According to G₀W₀@HSE06, CrSnF4 (I4/mcm) (start: HSE06) has a G0W0 quasiparticle band gap with an HSE06 starting point of 4.49 eV, a smallest direct QP gap between same-spin bands from one-shot GW on HSE06 of 4.79 eV, an exchange splitting of the conduction band minimum from G0W0 on top of HSE06 of 0.31 eV and a valence band edge spin splitting (HSE06+G0W0) of 0.97 eV. At the G₀W₀@HSE06 level, LiMn2FeF8 (P-1) (start: HSE06) shows a G0W0 quasiparticle band gap with an HSE06 starting point of 4.97 eV, a smallest direct QP gap between same-spin bands from one-shot GW on HSE06 of 4.99 eV, an exchange splitting of the conduction band minimum from G0W0 on top of HSE06 of 2.60 eV and a valence band edge spin splitting (HSE06+G0W0) of 2.41 eV. At the G₀W₀@HSE06 level, AgMnF3 (R-3) (start: HSE06) shows a G0W0 quasiparticle band gap with an HSE06 starting point of 4.65 eV, a smallest direct QP gap between same-spin bands from one-shot GW on HSE06 of 4.65 eV, an exchange splitting of the conduction band minimum from G0W0 on top of HSE06 of 0.29 eV and a valence band edge spin splitting (HSE06+G0W0) of 1.15 eV. According to G₀W₀@HSE06, MnScO3 (Cc) (start: HSE06) has a G0W0 quasiparticle band gap with an HSE06 starting point of 2.34 eV, a smallest direct QP gap between same-spin bands from one-shot GW on HSE06 of 2.39 eV, an exchange splitting of the conduction band minimum from G0W0 on top of HSE06 of 1.81 eV and a valence band edge spin splitting (HSE06+G0W0) of 2.18 eV.